DFT results

BSe (R-3m) / PET-OMAD-S+D3(BJ) (machine-learned potential) / conventional cell volume (hexagonal axes) 181.6 Å³ / number of atoms in the cell 12
ordered Hf5Zn2Al0.5Ga0.5 (Cmmm) / PET-MAD-S 1.6 (machine-learned potential) / conventional cell volume 602.4 Å³ / number of atoms in the cell 32
Pt-Al-Ga compound Pt2AlGa (P4/mmm) / r2SCAN meta-GGA / conventional cell volume 58.36 Å³ / number of formula units Z 1 / volume per atom 14.59 Å³
BaCaTi2O6 (Pmc21) / r2SCAN meta-GGA / conventional cell volume 244.6 Å³ / number of formula units Z 2 / volume per atom 12.23 Å³
Pt5Ge (platinum germanide) (Cmmm) / PET-OMat-S (machine-learned potential) / conventional cell volume (Z = 2) 187.3 Å³ / volume per atom 15.61 Å³
rock salt LaP / PBE+D3 / conventional cell volume 216.6 Å³ / number of atoms in the cell 8 / volume per atom 27.08 Å³
double perovskite Ba2MgWO6 (Fm-3m) / r²SCAN0 / conventional cell volume 525.6 Å³ / number of atoms in the cell 40 / volume per atom 13.14 Å³
Ge3Si (Pmc21) / PET-OMat-S (machine-learned potential) / conventional cell volume 183.0 Å³ / number of formula units Z 2